Calculations on ordered Sr₀.₅Ca₀.₅Hf₀.₅Ti₀.₅O₃ in #216 with r2SCAN meta-GGA yield a distance to the next valence band of 0.00 eV. With r2SCAN meta-GGA, we obtain for Ta₇DyO₁₉ in #188 a distance to the next valence band of 0.00 eV. With r2SCAN meta-GGA, we obtain for TlAg2GaF6 in R-3 a distance to the next valence band of 0.00 eV. With r2SCAN meta-GGA, we obtain for CuDy₃SiS₇ in #173 a distance to the next valence band of 0.00 eV. Calculations on RbLiF3 in P21/c with r2SCAN meta-GGA yield a distance to the next valence band of 0.00 eV. With r2SCAN+rVV10, we obtain for Sr₅P₃H in #193 a distance to the next valence band of 0.98 eV. With r2SCAN+rVV10, we obtain for Rb₅O₂Cl in #140 a distance to the next valence band of 0.00 eV. With r2SCAN meta-GGA, we obtain for Ca₂SrO₃ in #164 a distance to the next valence band of 0.00 eV. With r2SCAN meta-GGA, we obtain for TlBS₃ in #9 a distance to the next valence band of 0.48 eV. With r2SCAN+rVV10, we obtain for C₇H₁₉IN₂ in #4 a distance to the next valence band of 0.00 eV. With r2SCAN meta-GGA, we obtain for Y₆C₃SeS₂ in #12 a distance to the next valence band of 0.00 eV. Calculations on CdCa₃Cl₈ in #166 with r2SCAN+rVV10 yield a distance to the next valence band of 0.00 eV. With r2SCAN meta-GGA, we obtain for Ca₃P₄ in #43 a distance to the next valence band of 0.19 eV. Calculations on Dy₅B₂O₆F₉ in #15 with r2SCAN meta-GGA yield a distance to the next valence band of 0.00 eV. With r2SCAN meta-GGA, we obtain for LaSrLiTeO₆ in #216 a distance to the next valence band of 0.00 eV. Calculations on AlSrGeH in #156 with r2SCAN meta-GGA yield a distance to the next valence band of 0.03 eV.